Computed values

| formula | symmetry | functional | result |
|---|---|---|---|
| C28H24Cu2N6O12 | P-1 | r2SCAN+rVV10 | c-axis electron effective mass 43 m_0 |
| Bi2Si3O9 | P63/m | DFT (r2SCAN) | mn* parallel to the (001) plane 1.7 m_0; c-axis electron effective mass 0.47 m_0 |